compound	symmetry	method	remark	result
monoclinic ordered AgGaTe1.5S0.5	C2	r2SCAN + SOC	The undoped crystal's own electrons and holes change the coefficient by 10 μV/K or more up to 10¹⁸ per cm³ at 900 K, and the second set's often at heavier doping and lower temperature too. Those values hang on the gap, and on giving electrons and holes the same relaxation time. r2SCAN usually makes a gap too narrow. HSE06 gives these bands a gap of 1.32 eV	Seebeck coefficient α (undoped, direction of maximum σ, T = 600 K) -524 uV/K; Seebeck coefficient α (undoped, direction of maximum σ, T = 900 K) -382 uV/K; Seebeck coefficient S of the undoped material at 600 K along the axis of second-highest conductivity -418 uV/K; Seebeck coefficient S of the undoped material at 900 K along the axis of second-highest conductivity -294 uV/K; thermopower S at 600 K (undoped, direction of third-highest electrical conductivity) -509 uV/K; thermopower S at 900 K (undoped, direction of third-highest electrical conductivity) -352 uV/K
monoclinic Pt4SrAs6	C2/c	HSE06 + SOC	-	Seebeck coefficient α (undoped, direction of maximum σ, T = 300 K) -558 uV/K; Seebeck coefficient α (undoped, direction of maximum σ, T = 600 K) -312 uV/K; Seebeck coefficient α (undoped, direction of maximum σ, T = 900 K) -236 uV/K; Seebeck coefficient S of the undoped material at 300 K along the axis of second-highest conductivity 44 uV/K; Seebeck coefficient S of the undoped material at 600 K along the axis of second-highest conductivity 48 uV/K; Seebeck coefficient S of the undoped material at 900 K along the axis of second-highest conductivity 26 uV/K
monoclinic NiNb2Se2S4	C2/m	HSE06 + SOC	-	Seebeck coefficient α (undoped, direction of maximum σ, T = 300 K) -6 uV/K; Seebeck coefficient α (undoped, direction of maximum σ, T = 600 K) -6 uV/K; Seebeck coefficient α (undoped, direction of maximum σ, T = 900 K) -6 uV/K; Seebeck coefficient S of the undoped material at 600 K along the axis of second-highest conductivity 1 uV/K
α-Al4SiC4	-	r2SCAN + SOC	-	Seebeck coefficient Sa of the undoped material at 900 K -580 uV/K
tetragonal ordered Mg0.4Cd0.6Se	I-4m2	r2SCAN + SOC	-	undoped Seebeck coefficient at 900 K -777 uV/K
Cu3TaTe4	P-43m	r2SCAN + SOC	The undoped crystal's own electrons and holes change the coefficient by 10 μV/K or more up to 10¹⁸ per cm³ at 900 K, and the second set's often at heavier doping and lower temperature too. Those values hang on the gap, and on giving electrons and holes the same relaxation time. r2SCAN usually makes a gap too narrow. HSE06 gives these bands a gap of 1.58 eV	undoped Seebeck coefficient at 600 K 398 uV/K; undoped Seebeck coefficient at 900 K 258 uV/K
tetragonal In2CuAgTe4	I-4	HSE06 + SOC	-	Seebeck coefficient Sa of the undoped material at 600 K -422 uV/K; Seebeck coefficient Sa of the undoped material at 900 K -274 uV/K; Seebeck tensor component Scc at 600 K without doping -393 uV/K; Seebeck tensor component Scc at 900 K without doping -241 uV/K
Ge3TeSe2	P21/m	HSE06 + SOC	-	thermopower S at 300 K (undoped, direction of third-highest electrical conductivity) -788 uV/K; thermopower S at 600 K (undoped, direction of third-highest electrical conductivity) -487 uV/K; thermopower S at 900 K (undoped, direction of third-highest electrical conductivity) -416 uV/K